Calculated properties

[r2SCAN+D3(BJ)] monoclinic TaPtSe4 [P2/m]: cell volume V (6 atoms) = 136.2 Å³
[r2SCAN] orthorhombic ZrGe3 [Pmma]: cell volume V (48 atoms) = 929.8 Å³
[r2SCAN] CaSiAs2S6 [P1]: cell volume V (60 atoms) = 1560 Å³
[HSE06] cubic V3Se [Pm-3n]: cell volume V = 101.2 Å³, number of formula units Z = 2
[HSE06] monoclinic HgSbO2I [P21/m] (remark: doubtful: it relaxed to a cell whose proportions differ from the given one's by over 8%): cell volume V = 258.1 Å³, number of formula units Z = 2
[r2SCAN] SrCe2Se2F4 [I4/mmm]: cell volume V = 337.5 Å³, number of formula units Z = 2
[HSE12s+SOC] trigonal HfNb3C2P2 [P3m1]: cell volume V (Z = 1) = 109.6 Å³
[optB86b-vdW] trigonal Mg2In2SeS4 [P-3m1]: cell volume V = 208.3 Å³, number of formula units Z = 1
[r2SCAN+U] rhombohedral NdCuO3 [R-3c]: cell volume V (hexagonal axes) = 336.3 Å³, number of atoms in the cell = 30
[r2SCAN] tetragonal MgZnIn14 [P4/mmm]: cell volume V = 401.3 Å³, number of atoms in the cell = 16
[r2SCAN+U] Rb5PuO6 [C2/m]: cell volume V = 487.7 Å³, number of formula units Z = 2
[MACE-MPA-0 (machine-learned potential)] orthorhombic AcLuTe3 [Cmcm]: cell volume V = 691.1 Å³, number of atoms in the cell = 20
[rev-vdW-DF2] Ag7PbP3S12 [P21/c]: cell volume V = 1974 Å³, number of formula units Z = 4
[PBEsol] tetragonal Cs2CdSnTe4 [I-42m]: cell volume V (Z = 2) = 605.6 Å³, volume per atom = 37.85 Å³
[MACE-MPA-0+D3(BJ) (machine-learned potential)] monoclinic Cd5HgS6 [Pm]: cell volume V (12 atoms) = 305.4 Å³, volume per atom = 25.45 Å³
[r2SCAN] monoclinic Pb3S2Se [P21/m]: cell volume V = 331.8 Å³, number of atoms in the cell = 12, volume per atom = 27.65 Å³
[r2SCAN+rVV10] MnFe2Cl7 [P-1]: cell volume V (20 atoms) = 419.4 Å³, volume per atom = 20.97 Å³
[r2SCAN+rVV10] tetragonal CuZn2AlSe4 [I-4]: cell volume V = 350.1 Å³, number of atoms in the cell = 16
[HSE06] monoclinic NaLaScNbO6 [C2/m]: cell volume V = 506.8 Å³, number of formula units Z = 4
[r2SCAN+rVV10] YPO4·H2O [P32]: cell volume V (Z = 3) = 262.7 Å³, volume per atom = 9.730 Å³
[r2SCAN] L12 lanthanum tristannide [Pm-3m]: cell volume V (Z = 1) = 110.1 Å³
[r2SCAN+U] Rb2MoF6 [I4/mmm]: cell volume V (18 atoms) = 326.5 Å³
[PBEsol] Y5ScSb6 [C2/m]: cell volume V (Z = 2) = 671.1 Å³
[BEEF-vdW] tetragonal Ti3Pt5 [P4/mmm]: cell volume V = 128.6 Å³, number of atoms in the cell = 8, volume per atom = 16.08 Å³
[r2SCAN] tetragonal FeAuZn [P4/nmm]: cell volume V = 86.50 Å³, number of atoms in the cell = 6
[MACE-MPA-0 (machine-learned potential)] Nb2WMo [P4/mmm]: cell volume V (4 atoms) = 67.89 Å³, volume per atom = 16.97 Å³
[HSE06] tetragonal cadmium orthogermanate [P4322]: cell volume V = 350.0 Å³, number of atoms in the cell = 28
[r2SCAN] monoclinic YIrO4 [P21/c]: cell volume V = 290.9 Å³, number of atoms in the cell = 24
[r2SCAN] cubic Ag8B3C [Pm-3m]: cell volume V (Z = 1) = 174.8 Å³, volume per atom = 14.57 Å³
[r2SCAN] hexagonal SmPdTl [P-62m]: cell volume V = 206.0 Å³, number of atoms in the cell = 9, volume per atom = 22.89 Å³
[r2SCAN+rVV10] hexagonal TlZr4Te5 [P63/mmc]: cell volume V (20 atoms) = 522.2 Å³
[PET-MAD-S 1.6 (machine-learned potential)] PdF4 [Fdd2] (remark: doubtful): cell volume V = 506.2 Å³, number of atoms in the cell = 40, volume per atom = 12.66 Å³